Calculated properties

With r2SCAN+rVV10 with HSE06 band edges, we obtain for InSe(0001) [P6$_{3}$/mmc] with a cubic Mg$_{3}$NF$_{3}$(100) overlayer a valence-band offset (Mg$_{3}$NF$_{3}$ minus InSe) of -0.383 eV and a conduction-band offset (Mg$_{3}$NF$_{3}$ minus InSe) of 3.98 eV.

Calculations on F-43m HfPdSn(110) on R-3m KPrS2(10-14) with r2SCAN+rVV10 with HSE06 band edges (remark: 4f levels left out) yield a valence-band offset (HfPdSn minus KPrS$_{2}$) of 2.21 eV and a conduction-band offset (HfPdSn minus KPrS$_{2}$) of -0.284 eV.

Calculations on rhombohedral La$_{2}$GeI$_{2}$(0001) with an InSe(0001) [P6$_{3}$/mmc] overlayer with r2SCAN+rVV10 with HSE06 band edges yield a valence-band offset (InSe minus La$_{2}$GeI$_{2}$) of -0.50 eV and a conduction-band offset (InSe minus La$_{2}$GeI$_{2}$) of -0.01 eV.

With r2SCAN+rVV10 with HSE06 band edges, we obtain for monoclinic ZrS$_{3}$(001) with an orthorhombic YF$_{3}$(010) overlayer a valence-band offset (YF$_{3}$ minus ZrS$_{3}$) of -3.92 eV and a conduction-band offset (YF$_{3}$ minus ZrS$_{3}$) of 4.43 eV.

Calculations on chalcopyrite CuAlTe$_{2}$(110) with a tetragonal CdZnTe$_{2}$(112) [zincblende (110)] overlayer with r2SCAN+rVV10 (remark: not checked against measurements) yield a valence-band offset (CdZnTe$_{2}$ minus CuAlTe$_{2}$) of -0.38 eV and a conduction-band offset (CdZnTe$_{2}$ minus CuAlTe$_{2}$) of -0.83 eV.

With r2SCAN+rVV10 with HSE06 band edges, we obtain for Fm-3m Rb2Se(110) on P-4m2 AlInP2(112) [zincblende (110)] a valence-band offset (Rb$_{2}$Se minus AlInP$_{2}$) of -0.955 eV and a conduction-band offset (Rb$_{2}$Se minus AlInP$_{2}$) of -0.511 eV.

Calculations on tetragonal AlInAs$_{2}$(001) [zincblende (100)] with a tetragonal ZnSnP$_{2}$(100) overlayer, lattice match 3 with r2SCAN+rVV10 with dielectric-dependent hybrid r2SCAN band edges (remark: not checked against measurements) yield a valence-band offset (ZnSnP$_{2}$ minus AlInAs$_{2}$) of 0.03 eV and a conduction-band offset (ZnSnP$_{2}$ minus AlInAs$_{2}$) of 0.22 eV.

Calculations on cubic InAs(110) with a cubic AlAs(100) overlayer with r2SCAN+rVV10 with HSE06 band edges yield a valence-band offset (AlAs minus InAs) of -0.64 eV and a conduction-band offset (AlAs minus InAs) of 1.05 eV.